First-principles data

formula, symmetry, method, result
niobium vanadium arsenide (NbV2As), Cmcm, DFT-r2SCAN, unit cell volume (16 atoms) 239.7 Å³; volume per atom 14.98 Å³
copper thorium sulfide (Cu2Th3S7), P63, DFT-r2SCAN, unit cell volume 504.0 Å³; number of formula units Z 2